yttrium tungsten boride YWB4 (Cmmm, no. 65), (0 2 1) surface plane / r2SCAN+rVV10 / WF 3.6 eV